First-principles data

According to DFT (LDA), hcp iron (Fe) (space group P6₃/mmc, no. 194) has a standard entropy at 298.15 K of 22.24 J/(mol K). In experiments on Fe (Im-3m), the standard entropy is 27.32 J/(mol K) (298.15 K).

At the DFT-r2SCAN level, Hf2BiAs (space group R3m) shows an E_above_hull of 51 meV/atom, a cohesive energy of 5.15 eV/atom, a density of states at the Fermi level of 0.07 per eV per atom, a bare Sommerfeld coefficient of 0.68 mJ/(mol K²), a density of 11.86 g/cm^3 and a formation enthalpy with spin-orbit coupling of -0.666 eV/atom.

According to r²SCAN, harmonic, at constant volume, rhombohedral Pt₁₆Sn₁₆S₁₅ (space group R3, no. 146) has a molar heat capacity at constant volume at 298 K (harmonic, r²SCAN) of 1090 J/(mol K).

According to DFT-r2SCAN, cubic HfNiIrAl (space group F4̄3m, no. 216) has an E_above_hull of 9 meV/atom, a cohesive energy of 6.29 eV/atom, a density of states at the Fermi level of 0.05 per eV per atom, a bare Sommerfeld coefficient of 0.44 mJ/(mol K²), a density of 12.75 g/cm^3 and a formation enthalpy with spin-orbit coupling of -0.855 eV/atom.

According to DFT-r2SCAN, orthorhombic Y₅NiIn₂ (space group Pbam, no. 55) has an E_above_hull of 52 meV/atom, a cohesive energy of 4.18 eV/atom, a density of states at the Fermi level of 0.75 per eV per atom, a bare Sommerfeld coefficient of 14.16 mJ/(mol K²) and a density of 5.68 g/cm^3.

At the DFT-r2SCAN level, tetragonal MgPd₅P (space group P4/mmm, no. 123) shows a heat capacity at 50 K and constant volume of 46.9 J/(mol K), a heat capacity at 100 K and constant volume of 107.1 J/(mol K), a heat capacity at 200 K and constant volume of 151.2 J/(mol K), a heat capacity at 298 K and constant volume of 163.1 J/(mol K), a heat capacity at 600 K and constant volume of 171.5 J/(mol K) and a heat capacity at 1000 K and constant volume of 173.6 J/(mol K).

At the PBEsol+DMFT level, monoclinic La₂Cr₂C₃ (space group C2/m, no. 12) shows a Sommerfeld parameter γ of 11.648 mJ/(mol K²).

According to DFT-r2SCAN, triclinic BGGS (BaGa2GeS6) (space group P1, no. 1) has a heat capacity at 50 K and constant volume of 70 J/(mol K), a heat capacity at 100 K and constant volume of 133 J/(mol K), a heat capacity at 200 K and constant volume of 199 J/(mol K), a heat capacity at 298 K and constant volume of 223 J/(mol K), a heat capacity at 600 K and constant volume of 242 J/(mol K) and a heat capacity at 1000 K and constant volume of 247 J/(mol K).

According to DFT-r2SCAN, hexagonal V₄ZnGaC₂ (space group P6̄m2, no. 187) has an E_above_hull of 3 meV/atom, a cohesive energy of 5.29 eV/atom, a density of states at the Fermi level of 0.51 per eV per atom, a bare Sommerfeld coefficient of 9.60 mJ/(mol K²) and a density of 6.38 g/cm^3.

At the DFT-r2SCAN level, monoclinic InZrF₅ (space group P2₁/c, no. 14) shows a lattice vibrational entropy at 50 K of 35.7 J/(mol K), a lattice vibrational entropy at 100 K of 79.1 J/(mol K), a lattice vibrational entropy at 200 K of 153.3 J/(mol K), a lattice vibrational entropy at 298 K of 210.0 J/(mol K), a lattice vibrational entropy at 600 K of 322.7 J/(mol K) and a lattice vibrational entropy at 1000 K of 409.5 J/(mol K).

At the PBEsol+DMFT level, triclinic C₂₀H₁₂N₄NiS₈ (space group P1̄, no. 2) shows a Sommerfeld parameter γ of 35.96 mJ/(mol K²).

At the harmonic phonons (r²SCAN, with PBEsol+U's Born charges) level, cubic MgNi₃O₄ (space group Pm3̄m, no. 221) shows a r2SCAN ratio of the top to the bottom of the first phonon gap (1 if gapless) of 1, a zero-point energy EZP from r2SCAN phonons of 63.2 meV/atom, a r²SCAN-calculated S_vib at 298 K of 139.2 J/(mol K), a molar heat capacity at constant volume at 298 K (harmonic, r²SCAN) of 158.4 J/(mol K) and a volumetric lattice heat capacity CV/V at 298 K from r2SCAN harmonic phonons of 3.62 MJ/(m³·K).